- hexagonal La$_5$RuSn$_3$ [P6$_3$/mcm, hexagonal], 99Ru Mössbauer resonance: r2SCAN meta-GGA isomer shift against Ru metal (Ru) 0.43 mm/s, quadrupole coupling (Ru) -0.07 mm/s, field gradient Vzz (Ru) -0.88 ×10²¹ V/m², field gradient's asymmetry (Ru) 0.00
- monoclinic Ag$_2$B$_2$Se$_3$S [C2, monoclinic]: HSE06 hybrid DFT computed band gap 2.63 eV
- TiCrAl [Amm2]: r2SCAN meta-GGA states at the Fermi level per eV per atom of its element (Ti 3d) 0.94, states at the Fermi level per eV per atom of its element (Cr 3d) 0.53, states at the Fermi level per eV per atom of its element (Al 3p) 0.21
- monoclinic Na$_2$CdZn$_2$O$_4$ [C2/m, monoclinic]: r²SCAN shifted to the HSE06 gap refractive index at long wavelengths 1.87, electronic permittivity 3.51, refractive index at 589 nm 1.95, birefringence at long wavelengths 0.135, birefringence at 589 nm 0.137, onset of direct absorption at 1 per μm 2.87 eV
- TlPuGeS3 [P21/m]: r²SCAN+rVV10 mean electron mass 1.10 m_e
- TiAgCu4 [F-43m], +4.5% shear strain between [001] and [110]: PET-OMat-S (machine-learned potential) lowest optical phonon at the zone centre (negative if imaginary) 84.12 cm⁻¹
- monoclinic Rb$_2$CaCu$_2$Cl$_6$ [C2/m, monoclinic]: r²SCAN+rVV10 energy of formation -1.82 eV/atom
- monoclinic K$_2$NaUCl$_6$ [P2$_1$/c, monoclinic]: HSE06 hybrid DFT computed band gap 3.26 eV
- In4SnSe8 [R3m]: r²SCAN+rVV10 energy above hull 12 meV/atom, cohesive energy 3.35 eV/atom, density 5.75 g/cm³, formation energy with spin-orbit coupling -0.607 eV/atom
- orthorhombic LaBO$_3$ (lanthanum orthoborate) [Pnma, orthorhombic]: HSE06 hybrid DFT computed band gap 6.67 eV
- tetragonal FePt$_2$Pd [P4/mmm, tetragonal]: HSE06 hybrid DFT (remark: not the ground state) lowest optical phonon at the zone centre (negative if imaginary) 69.33 cm⁻¹
- tetragonal Zr$_3$SiO$_8$ [I$\bar{4}$2m, tetragonal], point defect Al$_{\mathrm{Zr}}$, 4d site at (0, 0.5, 0.25): r²SCAN with HSE06 band edges emission width at 300 K (electron capture at charge 0) 0.70 eV
- hexagonal Hf$_6$CrSb$_2$ [P$\bar{6}$2m, hexagonal]: r²SCAN + spin-orbit coupling orbital moments (spins along c, Cr) -0.085 μB, orbital moments (spins along a, Cr) -0.103 μB
- ErIr3B2 [P6/mmm]: r2SCAN meta-GGA resistivity times mean free path along worst axis 25.2 ×10⁻¹⁶ Ω m²
- matlockite-type bismuth(III) oxybromide: r²SCAN+rVV10 bulk over shear modulus 1.58, longitudinal sound speed 3.16 km/s, transverse sound speed 1.85 km/s, mean sound speed 2.05 km/s, Debye temperature 222 K, minimum lattice thermal conductivity 0.50 W/(m K); vs experiment: Debye temperature 168 K (matlockite (PbFCl type), single crystal)
- tetragonal HfPt$_9$Al$_2$ [P4/mmm, tetragonal]: r2SCAN meta-GGA field gradient Vzz (Al) -0.01 ×10²¹ V/m²